Compound & Symmetry & Theory & Result & expt. \\
\hline
Rb$_3$TeF$_8$ & I-42m & DFT-r2SCAN & energy above hull 45 meV/atom; cohesive energy 3.52 eV/atom; density 4.16 g/cm³; formation energy with spin-orbit coupling -2.550 eV/atom & - \\
SrGd2F8 & C2/m & DFT-r2SCAN & energy above hull 26 meV/atom; cohesive energy 5.87 eV/atom; density 6.10 g/cm³ & - \\
CaGe$_3$S$_4$ & Cmcm & DFT-r2SCAN & energy above hull 122 meV/atom; cohesive energy 3.92 eV/atom; density 3.62 g/cm³ & - \\
BaLaCuTeSe$_2$ & Pnma & r²SCAN+rVV10 & energy above hull 26 meV/atom; cohesive energy 4.82 eV/atom; density 6.20 g/cm³; formation energy with spin-orbit coupling -1.734 eV/atom & - \\
Li$_3$FeIn$_2$O$_6$ & C2/m & r²SCAN+U & energy above hull 38 meV/atom; density 5.38 g/cm³ & - \\
Ra$_2$ZnP$_2$ & Ibam & r²SCAN+rVV10 & energy above hull 0.0 meV/atom; cohesive energy 3.41 eV/atom; density 6.36 g/cm³; formation energy with spin-orbit coupling -0.985 eV/atom & - \\
Sr2ScWO6 & R-3 & r²SCAN+U & energy above hull 0.0 meV/atom; density 6.42 g/cm³ & - \\
Ba$_6$Pt$_2$Cu & C2/m & r²SCAN+rVV10 & energy above hull 56 meV/atom; cohesive energy 3.72 eV/atom; density 5.25 g/cm³; formation energy with spin-orbit coupling -0.387 eV/atom & - \\
RbLiSiH$_6$ & P312 & DFT-r2SCAN & energy above hull 43 meV/atom; cohesive energy 2.53 eV/atom; density 1.85 g/cm³ & - \\
CsRb2InCl6 & P21/c & r²SCAN+rVV10 & energy above hull 44 meV/atom; cohesive energy 3.30 eV/atom; density 3.17 g/cm³ & - \\
Li3Ba2USe6 & C2/m & r²SCAN+rVV10 & energy above hull 57 meV/atom; cohesive energy 4.33 eV/atom; density 5.06 g/cm³; formation energy with spin-orbit coupling -1.715 eV/atom & - \\
CsFeF$_3$ & C2/c & r²SCAN+U & energy above hull 0.0 meV/atom; density 5.00 g/cm³ & - \\
silicon diarsenide & C2/m & r²SCAN+rVV10 & energy above hull 87 meV/atom; cohesive energy 3.66 eV/atom; density 4.15 g/cm³ & SiAs2 (Pbam): density = 4.3 g/cm³ \\
KFeSeS & C2 & r²SCAN+rVV10 & energy above hull 3 meV/atom; cohesive energy 3.87 eV/atom; density 3.33 g/cm³ & - \\
Hf(O2)(SO4) & Pnma & DFT-r2SCAN & energy above hull 98 meV/atom; cohesive energy 5.33 eV/atom; density 4.68 g/cm³; formation energy with spin-orbit coupling -2.029 eV/atom & - \\
C$_2$H$_{10}$Cl$_2$N$_2$Pt & P4/mnc & r²SCAN+rVV10 & energy above hull 146 meV/atom; cohesive energy 3.75 eV/atom; density 3.28 g/cm³; formation energy with spin-orbit coupling -0.387 eV/atom & - \\